DFT results

At the optB88-vdW level, cubic TaSi (Fm$\bar{3}$m) shows a unit cell volume (Z = 4) of 137.4 Å³.
At the DFT-HSE06 level, CoPt2Zn (P4mm) shows a unit cell volume of 57.51 Å³ and a number of formula units Z of 1.